GGA-PBEsol predicts that N substituting for O in La5Si3O (Fmmm) (1 in 4) (remark: doubtful: the cells may differ in a second way, such as a distortion that only some of them made, so their differences needn't come from the stated change) has an electronic DOS in a window of about ±0.4 eV centered on the Fermi energy of 0.777 states/eV per atom.